1. CaPd2P (Cmcm): r2SCAN cell volume V 281.6 Å³, number of atoms in the cell 16, volume per atom 17.60 Å³
2. KLiO (Cmce): HSE06 cell volume V 353.5 Å³, number of atoms in the cell 24
3. CuSnAs2 (I-42d): optPBE-vdW cell volume V (16 atoms) 402.7 Å³
4. PbC7 (P-6m2): GFN1-xTB (tight binding) (remark: doubtful: it relaxed to a cell whose proportions differ from the given one's by over 8%) cell volume V (8 atoms) 99.00 Å³
5. Ti2MnRh2NiGa2 (P-4m2): PET-OMat-S (machine-learned potential) cell volume V (8 atoms) 108.4 Å³
6. Li2NiGa3 (P-3m1): r2SCAN cell volume V 78.48 Å³, number of atoms in the cell 6
7. BaCu2S2 (Pnma): HSEsol cell volume V 375.0 Å³, number of atoms in the cell 20
8. AlSiS3 (P-31m): rev-vdW-DF2 cell volume V 194.8 Å³, number of formula units Z 2
9. Sr4Ni3PdIn4 (Pm): MACE-MPA-0 (machine-learned potential) cell volume V (12 atoms) 292.3 Å³
10. Hf4AuC2N (R-3m): r2SCAN cell volume V (hexagonal axes, Z = 3) 340.1 Å³, volume per atom 14.17 Å³
11. Ta2NbGe3C6 (P3m1): HSE06 cell volume V 156.7 Å³, number of formula units Z 1
12. SnGeSeTe (P4mm): LDA cell volume V 104.8 Å³, number of formula units Z 1
13. BiVSe4 (Cmmm): PBEsol cell volume V 309.3 Å³, number of formula units Z 2
14. Al2B2N3P (Cm): PBEsol cell volume V (Z = 2) 171.6 Å³, volume per atom 10.73 Å³
15. Cs2W2O7 (cesium ditungstate) (R-3m): r²SCAN+rVV10 cell volume V (hexagonal axes) 909.8 Å³, number of formula units Z 3
16. Ir3Au2In8 (Cmmm): r2SCAN cell volume V 541.6 Å³, number of atoms in the cell 26